{"compound": "SrSnF6", "space_group": "P4_2/m, #84", "system": "(102) surface plane, against: CdTe", "method": "band alignment (HSE06, as a correction to r²SCAN+rVV10)", "barrier for electrons from CdTe by HSE06 at the most stable face [eV]": 0.54, "barrier for holes from CdTe by HSE06 at the most stable face [eV]": 5.32, "limiting barrier from CdTe by HSE06 [eV]": 0.54}